r2SCAN run on Zr6AlSn (P4/mmm) finished: Fermi-level density of states g(E_F) in the presence of SOC = 0.80 per eV per atom
r2SCAN run on rhombohedral Ge2PdSr (R-3m, rhombohedral) finished: spectral extent of optical hyperbolicity = 0.00 eV, average interband ε₂ between 800 and 2500 nm = 17
r2SCAN run on cubic Mg3Ru2 (P4_132, cubic) finished: stiffness coefficient c11 = 170 GPa, stiffness coefficient c12 = 89.3 GPa, stiffness coefficient c44 = 67.8 GPa
r2SCAN+rVV10 run on amorphous GeSiTeSe (atomic ratio Ge:Si:Te:Se = 42:14:27:17) (remark: a learned potential made the glass) finished: ρ = 4.75 g/cm^3
r2SCAN+U run on monoclinic InO4W (P2_1/c, monoclinic), (001) surface plane, terminated by O over O and InW finished: outward relaxation of surface O atoms relative to the slab center = -0.06 Å
LDA run on monoclinic Ge2LaO10Sc2Y (C2, monoclinic) finished: ΔE_f = -3.20 eV per atom
r2SCAN+U run on tetragonal Ba2CrMoO6 (I4/mmm, tetragonal) finished: K/μ = 1.66, longitudinal speed of sound = 6.76 km s⁻¹, shear wave velocity = 3.91 km s⁻¹, Debye sound velocity v_D = 4.34 km s⁻¹, θ_Debye = 551 K, amorphous limit of the lattice thermal conductivity = 1.5 W/m-K
r2SCAN run on monoclinic Ca3N6Sc2Ta (C2/m, monoclinic) finished: spectral extent of optical hyperbolicity = 0.00 eV, average interband ε₂ between 800 and 2500 nm = 6.5
r2SCAN run on rhombohedral Be8CoTi3 (R3m, rhombohedral) finished: titanium 3d density of states at the Fermi energy per eV per titanium atom = 0.12, cobalt 3d density of states at the Fermi energy per eV per cobalt atom = 0.072
r2SCAN run on tetragonal Ge4Ir3Mg2Pt (P-4m2, tetragonal) finished: interband contribution to ε_2 at 3 eV = 10, interband contribution to ε_2 at 5 eV = 7.3
r2SCAN+rVV10 run on monoclinic AgKPuSe2Te (P2_1/m, monoclinic) finished: silver 4d density of states at the Fermi energy per eV per silver atom = 0.063, plutonium 6d density of states at the Fermi energy per eV per plutonium atom = 0.063, plutonium 5f density of states at the Fermi energy per eV per plutonium atom = 2.08, tellurium 5s density of states at the Fermi energy per eV per tellurium atom = 0.002, tellurium 5p density of states at the Fermi energy per eV per tellurium atom = 0.30, selenium 4p density of states at the Fermi energy per eV per selenium atom = 0.040
r2SCAN+rVV10 with HSE06 band edges run on MgSiN2(010)/CaF2(110) heterointerface finished: VBO (MgSiN2 − CaF2) = 4.21 eV, CBO (MgSiN2 − CaF2) = 0.31 eV
PBEsol run on tetragonal In5LuRu (P4/mmm, tetragonal), on the lattice of LaRuIn5 finished: room-temperature resistivity = 24.4 μΩ·cm
r2SCAN run on Sr4Zn3Ge (Pmm2) finished: incompressibility = 29 GPa
r2SCAN run on 2H-S2W (P6_3/mmc, hexagonal), sulfur–tungsten divacancy finished: E_bind for (V_S-V_W)⁰ formed from V_S⁰ + V_W⁰ (energy released on pairing) = 2.00 eV, E_bind for (V_S-V_W)²⁻ formed from V_S⁰ + V_W²⁻ (energy released on pairing) = 1.76 eV
r2SCAN with spin–orbit coupling run on orthorhombic Ca4N2S (Cmcm, orthorhombic), electrons finished: peak thermoelectric power factor per relaxation time at 300 K for a thermopower magnitude of 100 μV/K or more = 2.5 ×10¹⁰ W/(m K² s), peak thermoelectric power factor per relaxation time at 600 K for a thermopower magnitude of 100 μV/K or more = 6.8 ×10¹⁰ W/(m K² s)